CoPd17Si9 (space group Amm2) (double counting: fixed, bands: pbesol, kelvin: 600) was studied in PBEsol+DMFT at 600 K with a fixed double counting, where its relative DMFT spectral weight of the magnetic ions at the poorer gap edge (taken as 0 for no gap or a gap set by a wide band) equals 0.00 %.